Computed values

CuTaZrHf [I4/mmm, tetragonal]; r2SCAN+SOC; unit-cell volume (Z = 4) 299.6 Å³
beta-GaN; DFT-PBE; conventional cell volume 94.00 Å³; number of atoms in the cell 8